Calculations on SbO2 (Pna21) with r2SCAN meta-GGA yield a mean Bader charge on antimony atoms of 2.59 e and a mean Bader charge on oxygen atoms of -1.29 e. Calculations on IrCrV14 (Cmmm) with r2SCAN meta-GGA yield a mean Bader charge on vanadium atoms of 0.19 e, a mean Bader charge on chromium atoms of -0.36 e and a mean Bader charge on iridium atoms of -2.29 e. Calculations on YSc3Rh4 (R-3m) with r2SCAN meta-GGA yield a mean Bader charge on yttrium atoms of 1.60 e, a mean Bader charge on scandium atoms of 1.57 e and a mean Bader charge on rhodium atoms of -1.58 e. Calculations on Mn3C2 (Pnma) with r2SCAN meta-GGA yield a mean Bader charge on manganese atoms of 0.94 e and a mean Bader charge on carbon atoms of -1.40 e. With r2SCAN meta-GGA, we obtain for InRh4Sc3 (R-3m) a mean Bader charge on scandium atoms of 1.59 e, a mean Bader charge on rhodium atoms of -1.28 e and a mean Bader charge on indium atoms of 0.38 e. With r2SCAN meta-GGA, we obtain for MgAg2K3F9 (P4/mmm) a mean Bader charge on potassium atoms of 0.91 e, a mean Bader charge on silver atoms of 1.23 e, a mean Bader charge on magnesium atoms of 1.80 e and a mean Bader charge on fluorine atoms of -0.78 e. With r2SCAN meta-GGA, we obtain for CaZrO3 (I4/mcm) a mean Bader charge on calcium atoms of 1.63 e, a mean Bader charge on zirconium atoms of 2.65 e and a mean Bader charge on oxygen atoms of -1.43 e. Calculations on Zr3Mn (Cmcm) with r2SCAN meta-GGA yield a mean Bader charge on zirconium atoms of 0.47 e and a mean Bader charge on manganese atoms of -1.40 e. With r2SCAN+rVV10, we obtain for Ca2AgSb (Fm-3m) a mean Bader charge on calcium atoms of 1.36 e, a mean Bader charge on silver atoms of -1.01 e and a mean Bader charge on antimony atoms of -1.71 e. With r2SCAN meta-GGA, we obtain for BaTa8O14 (Pbam) a mean Bader charge on barium atoms of 1.63 e, a mean Bader charge on tantalum atoms of 2.08 e and a mean Bader charge on oxygen atoms of -1.31 e. With r2SCAN meta-GGA, we obtain for Hg4SiS6 (Cc) a mean Bader charge on mercury atoms of 0.63 e, a mean Bader charge on silicon atoms of 2.70 e and a mean Bader charge on sulfur atoms of -0.87 e. With r2SCAN meta-GGA, we obtain for AlLaSi (I-4m2) a mean Bader charge on lanthanum atoms of 1.34 e and a mean Bader charge on silicon atoms of -1.73 e. With r2SCAN+U, we obtain for IrPdNiO6 (P-31c) a mean Bader charge on nickel atoms of 1.45 e, a mean Bader charge on palladium atoms of 1.54 e, a mean Bader charge on iridium atoms of 2.24 e and a mean Bader charge on oxygen atoms of -0.87 e. With r2SCAN meta-GGA, we obtain for GaNiNd3S7 (P6_3) a mean Bader charge on neodymium atoms of 1.99 e, a mean Bader charge on nickel atoms of 0.82 e, a mean Bader charge on gallium atoms of 1.32 e and a mean Bader charge on sulfur atoms of -1.16 e. With r2SCAN meta-GGA, we obtain for YCa3 (P-6m2) a mean Bader charge on yttrium atoms of -1.39 e. Calculations on Al9Co3U2 (Cmcm) with r2SCAN meta-GGA yield a mean Bader charge on uranium atoms of 0.93 e, a mean Bader charge on cobalt atoms of -3.13 e and a mean Bader charge on aluminum atoms of 0.84 e. With r2SCAN meta-GGA, we obtain for Zn3AuRh2Y3 (P-62m) a mean Bader charge on yttrium atoms of 1.67 e, a mean Bader charge on rhodium atoms of -1.67 e, a mean Bader charge on gold atoms of -1.34 e and a mean Bader charge on zinc atoms of -0.12 e. Calculations on PrCu3Fe4O12 (Im-3) with r2SCAN+U yield a mean Bader charge on praseodymium atoms of 2.22 e, a mean Bader charge on copper atoms of 1.28 e, a mean Bader charge on iron atoms of 1.92 e and a mean Bader charge on oxygen atoms of -1.15 e. Calculations on Na2Pb2C3O9 (Amm2) with r2SCAN meta-GGA yield a mean Bader charge on sodium atoms of 0.91 e, a mean Bader charge on lead atoms of 1.50 e, a mean Bader charge on carbon atoms of 2.34 e and a mean Bader charge on oxygen atoms of -1.31 e. Calculations on Bi (I4/mmm) with r2SCAN+rVV10 yield a mean Bader charge on bismuth atoms of 0.00 e. Calculations on NiNbGe2 (P4/nmm) with r2SCAN meta-GGA yield a mean Bader charge on niobium atoms of 1.11 e, a mean Bader charge on nickel atoms of -0.21 e and a mean Bader charge on germanium atoms of -0.45 e. Calculations on Pd2YLiP2 (P-3m1) with r2SCAN meta-GGA yield a mean Bader charge on lithium atoms of 0.86 e, a mean Bader charge on yttrium atoms of 1.81 e, a mean Bader charge on palladium atoms of -0.47 e and a mean Bader charge on phosphorus atoms of -0.87 e. With r2SCAN meta-GGA, we obtain for GaIn4Au3Sr2 (P-4m2) a mean Bader charge on strontium atoms of 1.44 e, a mean Bader charge on gold atoms of -1.19 e, a mean Bader charge on indium atoms of 0.23 e and a mean Bader charge on gallium atoms of -0.24 e. Calculations on Li2Pt(OH)6 (P-3) with r2SCAN+rVV10 yield a mean Bader charge on lithium atoms of 0.91 e, a mean Bader charge on platinum atoms of 1.64 e, a mean Bader charge on oxygen atoms of -1.17 e and a mean Bader charge on hydrogen atoms of 0.60 e.